Crystal, Space group, Functional, Result
Nb2MoSe, P4/nmm, PBEsol, conventional cell volume (8 atoms) 142.1 Å³
Na2RuBr6, Fm-3m, PBEsol, unit cell volume 997.4 Å³; number of formula units Z 4
CoNiB2, C2/m, SG4, cell volume 123.3 Å³; number of formula units Z 4
rhombohedral graphite (carbon), R-3m, r²SCAN+rVV10, "unit cell volume (hexagonal axes, 6 atoms) 52.00 Å³"
MgZnSnSe4, I-4, PET-OMAD-S+D3(BJ) (machine-learned potential), cell volume V 348.0 Å³; number of formula units Z 2; volume per atom 24.86 Å³
Ag4Mn3O8, R32, r2SCAN, "unit cell volume (hexagonal axes, Z = 12) 2104 Å³"
zinc-blende InSb, F-43m, r2SCAN, unit-cell volume (8 atoms) 281.7 Å³; volume per atom 35.21 Å³
Zr5CuSb3, P63/mcm, r²SCAN+rVV10, unit cell volume 370.3 Å³; number of atoms in the cell 18
ScBiSbInO6, R3, r2SCAN, "volume of the unit cell (hexagonal axes, 30 atoms) 447.3 Å³"
Mg4ZnNi3O8, P-6m2, HISS, unit cell volume (16 atoms) 174.9 Å³; volume per atom 10.93 Å³
Pb2InI5, I4/mcm, r²SCAN+rVV10, cell volume (Z = 4) 1183 Å³
Ge2Si, Imma, GFN1-xTB (tight binding), volume of the unit cell 281.7 Å³; number of formula units Z 4
ordered Sn0.25Ge0.375Si0.375, Amm2, SCAN, unit cell volume 393.0 Å³; number of atoms in the cell 16
SnGe4Te5, R3m, rSCAN, conventional cell volume (hexagonal axes) 875.8 Å³; number of formula units Z 3; volume per atom 29.19 Å³
chalcopyrite CuBSe2, -, WC, volume of the unit cell 270.9 Å³; number of atoms in the cell 16
ZrTaGaC, P6_3mc, PET-OMat-S (machine-learned potential), cell volume V (8 atoms) 125.1 Å³
Ag2SnTe2, P2/c, r²SCAN+rVV10, conventional cell volume 544.2 Å³; number of atoms in the cell 20; volume per atom 27.21 Å³
Na9H4F5, P2/m, HSE06+D3, conventional cell volume 434.9 Å³; number of formula units Z 2
Sr2SnSb2, Immm, r2SCAN, cell volume V (Z = 2) 328.4 Å³
MnPd5Pt3, P31m, r2SCAN, cell volume (Z = 1) 134.9 Å³
Ga5N2Sb3, Imm2, PET-OMAD-S (machine-learned potential), cell volume 372.0 Å³; number of formula units Z 2
K2MoOCl5, I4mm, PET-OMat-S (machine-learned potential), unit cell volume (18 atoms) 498.8 Å³; volume per atom 27.71 Å³
UTeBr, Pmmn, r²SCAN+rVV10, conventional cell volume 226.1 Å³; number of formula units Z 2
MgZn2Al2, I4/mmm, r2SCAN, cell volume V 175.1 Å³; number of atoms in the cell 10
NaLiB12C2, Pm, PBEsol, unit cell volume 122.9 Å³; number of formula units Z 1
TaCrSiC3, P3m1, SCAN+rVV10, conventional cell volume (6 atoms) 71.20 Å³
Pb4CdS4Te, I4/m, MACE-MPA-0 (machine-learned potential), volume of the unit cell (Z = 2) 556.9 Å³
Sr3ZrTi2O9, Cmmm, r2SCAN, volume of the conventional unit cell (30 atoms) 382.8 Å³; volume per atom 12.76 Å³
Ba4Sn11Ge, Imm2, r2SCAN, unit cell volume 997.3 Å³; number of formula units Z 2
shandite-type Ni3In2Se2, -, MACE-MPA-0 (machine-learned potential), cell volume (hexagonal axes) 372.0 Å³; number of atoms in the cell 21
BaNd2Mo4O16, C2/c, r2SCAN, unit cell volume 1337 Å³; number of formula units Z 4
Cd2SeTe, R-3m, PBE, unit-cell volume (hexagonal axes) 318.3 Å³; number of formula units Z 3; volume per atom 26.52 Å³